## sodium cobalt oxide Na3CoO3 (space group P-1, #2), at 300 K
r²SCAN+U results
cubic-to-harmonic force ratio in percent at classical thermal displacements: 22
100 × τ_4ph⁻¹/τ_total⁻¹ for heat-carrying modes: 10
coherences' conductivity κC as a percentage of total lattice thermal conductivity: 16

## lanthanum bromide La2Br5 (space group P21/m, #11), at 600 K
r²SCAN+rVV10 results
cubic-to-harmonic force ratio in percent at classical thermal displacements: 28
100 × τ_4ph⁻¹/τ_total⁻¹ for heat-carrying modes: 13
coherences' conductivity κC as a percentage of total lattice thermal conductivity: 21

## zinc oxide ZnO (space group P3m1, #156), at 300 K
r2SCAN results
cubic-to-harmonic force ratio in percent at classical thermal displacements: 23
100 × τ_4ph⁻¹/τ_total⁻¹ for heat-carrying modes: 14
coherences' conductivity κC as a percentage of total lattice thermal conductivity: 2

## yttrium silver selenide Y5AgSe8 (space group F-43m, #216), at 600 K
r²SCAN+rVV10 results
cubic-to-harmonic force ratio in percent at classical thermal displacements: 30
100 × τ_4ph⁻¹/τ_total⁻¹ for heat-carrying modes: 23
coherences' conductivity κC as a percentage of total lattice thermal conductivity: 26

## Mg2CoV2O8 (space group Cmce), at 300 K
r²SCAN+U results
cubic-to-harmonic force ratio in percent at classical thermal displacements: 15
100 × τ_4ph⁻¹/τ_total⁻¹ for heat-carrying modes: 4
coherences' conductivity κC as a percentage of total lattice thermal conductivity: 7

## calcium yttrium niobium oxide Ca2YNbO6 (space group P21/c, #14), at 300 K
r2SCAN results
cubic-to-harmonic force ratio in percent at classical thermal displacements: 16
100 × τ_4ph⁻¹/τ_total⁻¹ for heat-carrying modes: 20
coherences' conductivity κC as a percentage of total lattice thermal conductivity: 25

## lautite (CuAsS), at 600 K
r2SCAN results
cubic-to-harmonic force ratio in percent at classical thermal displacements: 30
100 × τ_4ph⁻¹/τ_total⁻¹ for heat-carrying modes: 20
coherences' conductivity κC as a percentage of total lattice thermal conductivity: 5

## strontium manganese oxide Sr3Mn2O6 (space group I4/mmm, #139), at 600 K
r²SCAN+U results
cubic-to-harmonic force ratio in percent at classical thermal displacements: 21
100 × τ_4ph⁻¹/τ_total⁻¹ for heat-carrying modes: 13
coherences' conductivity κC as a percentage of total lattice thermal conductivity: 17

## CrSiF6 (space group P-1, #2), at 300 K
r²SCAN+U results
cubic-to-harmonic force ratio in percent at classical thermal displacements: 15
100 × τ_4ph⁻¹/τ_total⁻¹ for heat-carrying modes: 24
coherences' conductivity κC as a percentage of total lattice thermal conductivity: 7

## Ga2Se2S (space group Cc, #9), at 300 K
r2SCAN results
cubic-to-harmonic force ratio in percent at classical thermal displacements: 18
100 × τ_4ph⁻¹/τ_total⁻¹ for heat-carrying modes: 11
coherences' conductivity κC as a percentage of total lattice thermal conductivity: 1

## Mo6Co7 mu phase, at 600 K
r2SCAN results
cubic-to-harmonic force ratio in percent at classical thermal displacements: 18
100 × τ_4ph⁻¹/τ_total⁻¹ for heat-carrying modes: 11
coherences' conductivity κC as a percentage of total lattice thermal conductivity: 6

## yttrium palladium oxide Y2PdO4 (space group Pbca, #61), at 300 K
r2SCAN results
cubic-to-harmonic force ratio in percent at classical thermal displacements: 16
100 × τ_4ph⁻¹/τ_total⁻¹ for heat-carrying modes: 8
coherences' conductivity κC as a percentage of total lattice thermal conductivity: 6